According to r2SCAN+U, Mo1 Na1 O6 V1 (space group Cm) has a magnetic moment of 0.00 μB per formula unit.
According to DFT-PBE, Ag1 In1 O6 V2 (space group P4/mmm) (remark: doubtful; another spin order may be lower) has a magnetic moment of 0.93 μB per formula unit.